Calculated properties

According to DFT-r2SCAN, Al2 Hf1 O6 Sr1 in I-42m has a unit cell volume of 201.6 Å³ and a number of atoms in the cell of 20.
At the DFT-r2SCAN level, Br1 C2 Ca1 Yb1 in P-1 shows a cell volume V (10 atoms) of 195.4 Å³.
According to DFT-PBE, Al1 In1 N2 in P-6m2 has a cell volume V of 51.67 Å³ and a number of formula units Z of 1.
At the DFT-r2SCAN level, monoclinic Ta6S shows a unit cell volume of 980.6 Å³ and a number of atoms in the cell of 56.
At the PBEsol+D3(BJ) level, alpha-CsPbI3 in Pm-3m shows a unit cell volume (5 atoms) of 235.9 Å³ and a volume per atom of 47.17 Å³.
According to PBE+D3(BJ), Mo1 S2 Se2 Ta1 in P3m1 has a cell volume V (Z = 1) of 115.3 Å³.
At the DFT (LDA) level, TiOBr (titanium oxybromide) in Pmmn shows a cell volume (Z = 2) of 101.4 Å³.
At the DFT-r2SCAN level, Au1 B2 Hf2 in Cmmm shows a unit cell volume (10 atoms) of 137.3 Å³ and a volume per atom of 13.73 Å³.
According to PBE+D4, GaP (gallium phosphide) has a cell volume V of 161.5 Å³ and a number of formula units Z of 4.
At the DFT-r2SCAN level, Ti6RuFe in I4/mmm shows a unit cell volume of 245.7 Å³ and a number of formula units Z of 2.
At the DFT-PBEsol level, TaGe2 (tantalum digermanide) in Fddd shows a unit-cell volume (24 atoms) of 381.8 Å³.
According to PBE+D3(BJ), P2 Te3 in Pnma has a conventional cell volume (20 atoms) of 514.6 Å³.
At the r2SCAN+U level, Ca5 O12 V3 in Pnma shows a cell volume V (80 atoms) of 1126 Å³ and a volume per atom of 14.07 Å³.
According to r2SCAN+rVV10, Al2 P1 Sb1 in I-42d has a conventional cell volume of 390.1 Å³ and a number of formula units Z of 4.
According to PBEsol+D3(BJ), Cd2 Hg1 Se1 Te2 in Imm2 has a unit cell volume (Z = 2) of 377.7 Å³.
According to TM, Al3 N2 P1 in Cmc2_1 has a volume of the unit cell of 309.6 Å³ and a number of atoms in the cell of 24.
According to DFT (LDA), Fe1 S4 Ti2 in C2/m has a unit-cell volume of 199.8 Å³, a number of atoms in the cell of 14 and a volume per atom of 14.27 Å³.
According to DFT-r2SCAN, K2 Li4 O6 U1 in P-3m1 has a unit cell volume (13 atoms) of 176.4 Å³.
At the PET-OMat-S (machine-learned potential) level, As2 Ga1 In3 P1 Sb1 in Cm shows a unit cell volume of 462.6 Å³ and a number of formula units Z of 2.
At the DFT-r2SCAN level, In3 Pb3 Zn1 in P4/nmm shows a conventional cell volume (14 atoms) of 387.4 Å³.
According to DFT-PBEsol, Nb1 Ru1 Si1 in F-43m has a volume of the unit cell (Z = 4) of 200.7 Å³ and a volume per atom of 16.73 Å³.
At the r2SCAN+rVV10 level, Be1 F5 Sb1 in Pnma shows a unit cell volume (28 atoms) of 401.8 Å³.
At the PET-OMat-S (machine-learned potential) level, spinel zinc thiochromite shows a cell volume (Z = 8) of 1011 Å³.
According to DFT-r2SCAN, CsTa(PO4)2 in R-3 has a volume of the conventional unit cell (hexagonal axes, 36 atoms) of 598.7 Å³.
According to DFT-r2SCAN, Hf2 O2 Sn1 in I4/mmm has a unit cell volume of 155.1 Å³ and a number of formula units Z of 2.
According to DFT-PBE, As5 La3 Zr1 in P6_3/mcm has a unit-cell volume (Z = 2) of 435.6 Å³.
At the r2SCAN+rVV10 level, scheelite-type NaIO4 in I41/a shows a volume of the conventional unit cell of 324.0 Å³, a number of formula units Z of 4 and a volume per atom of 13.50 Å³.
At the DFT-r2SCAN level, L10 TiIr shows a cell volume V of 29.74 Å³ and a number of formula units Z of 1.
According to r2SCAN+U, Mn5 O6 in C2/m has a unit cell volume of 251.0 Å³ and a number of formula units Z of 2.
According to DFT (LDA), Ge1 Si7 Sn2 in Imm2 has a unit cell volume of 442.3 Å³ and a number of formula units Z of 2.
At the r2SCAN+SOC level, Cd4 Se5 Sn1 in I4/mmm shows a conventional cell volume (20 atoms) of 474.9 Å³.
At the revTPSS level, Ir1 La1 Na1 Sr2 in P4/mmm shows a unit cell volume of 199.4 Å³, a number of atoms in the cell of 5 and a volume per atom of 39.88 Å³.